Computed values

crystal, symmetry, functional, plasma energy ħω_p [eV], RMS Fermi velocity [×10⁵ m/s], electrical resistivity times electron MFP [×10⁻¹⁶ Ω m²], minimum plasma frequency [eV], maximum plasma frequency [eV], product of resistivity and electron mean free path along the most favourable axis [×10⁻¹⁶ Ω m²]
PtNi2Hf2, "P4/mbm, #127", DFT (r2SCAN), 4.25, 3.88, 11.3, 3.49, 5.46, 7.59
Ni9CuZn2, P4/mmm, DFT (r2SCAN), 5.19, 4.13, 9.07, 5.15, 5.21, 9.01